{"compound": "Ni4Sc5Y", "space_group": "P4/mmm, tetragonal", "method": "r2SCAN", "abs. cross section per particle volume (small sphere in water, 400–700 nm) [μm²/μm³]": 21, "abs. cross section per particle volume (small sphere in water, 700–1350 nm) [μm²/μm³]": 8.6}
{"compound": "AuBr6Cu2Rb2", "space_group": "C2/m, monoclinic", "method": "r2SCAN+rVV10", "abs. cross section per particle volume (small sphere in water, 400–700 nm) [μm²/μm³]": 8.0, "abs. cross section per particle volume (small sphere in water, 700–1350 nm) [μm²/μm³]": 6.3}
{"compound": "CuHf6Zn5", "space_group": "Immm, orthorhombic", "method": "r2SCAN", "abs. cross section per particle volume (small sphere in water, 400–700 nm) [μm²/μm³]": 14, "abs. cross section per particle volume (small sphere in water, 700–1350 nm) [μm²/μm³]": 4.1}
{"compound": "Hf2MnRu", "space_group": "P4/mmm, tetragonal", "method": "r2SCAN", "abs. cross section per particle volume (small sphere in water, 400–700 nm) [μm²/μm³]": 14, "abs. cross section per particle volume (small sphere in water, 700–1350 nm) [μm²/μm³]": 4.3}